DFT results

Bi3AgS5 [C2/m], holes in the valence band by r²SCAN+SOC (remark: The undoped crystal's own electrons and holes change the coefficient by 10 μV/K or more up to 10¹⁹ per cm³ at 600 K and up to 10²⁰ at 900 K, and the second set's often at heavier doping and lower temperature too. Those values, of which some even have their sign reversed, hang on the gap, and on giving electrons and holes the same relaxation time. r2SCAN usually makes a gap too narrow) => maximum PF/τ at 300 K with a Seebeck coefficient of at least 100 μV/K in magnitude 13 ×10¹⁰ W/(m K² s)
P63mc GaN(11-20) on Cmcm Ta3N5(110) by r²SCAN+rVV10 with HSE06 band edges => valence band discontinuity ΔEv (positive if higher in the film) 0.184 eV, conduction band discontinuity ΔEc (positive if higher in the film) 1.15 eV